First-principles data

| Crystal | Space group | Theory | Remark | Magnetic moment [μB/formula unit] |
|---|---|---|---|---|
| hexagonal calcium magnesium telluride CaMg2Te3 | P63/mmc, no. 194 | DFT-r2SCAN | - | 0.00 |
| trigonal strontium copper sulfide Sr4Cu2S3 | P-3m1, no. 164 | DFT-r2SCAN | - | 0.00 |
| monoclinic lanthanum scandium gallium oxide La2ScGaO6 | P21/c, no. 14 | r²SCANh | - | 0.00 |
| tetragonal BaEu3F4Cl4 | P4mm, no. 99 | PBE+U | another spin order may be lower | 21.0 |
| monoclinic LiAg3Si2O6 | P21, no. 4 | r²SCAN+rVV10 | - | 0.00 |
| orthorhombic yttrium molybdenum nitride YMo2N5 | Pnma, no. 62 | DFT-r2SCAN | - | 0.00 |
| RhZn | Pm-3m | DFT-r2SCAN | - | 0.00 |
| Ba5Ga2 | Ibam | DFT-PBEsol | - | 0.00 |
| orthorhombic iron zirconium fluoride FeZrF7 | Cmc21, no. 36 | r²SCAN+U+rVV10 | - | 0.00 |
| tetragonal vanadium telluride V3Te2 | I4/mmm, no. 139 | r²SCAN+rVV10 | - | 0.87 |
| Mg4ZnSe5 | P21 | r²SCAN+rVV10 | - | 0.00 |
| monoclinic intermetallic Ti3RhCo4Ir4 | P2/m, no. 10 | mBEEF | another spin order may be lower | 6.92 |
| hexagonal intermetallic Ti6ZnAl | P-6m2, no. 187 | DFT-PBE | - | 0.00 |
| BaEu3Ti4O10 | I4/mmm | DFT-HSE06 | another spin order may be lower | 21.26 |
| hexagonal UNBr | P63/mmc, no. 194 | r²SCAN+rVV10 | - | 0.00 |
| TaNbSi | Pnma | DFT-PBE | - | 0.00 |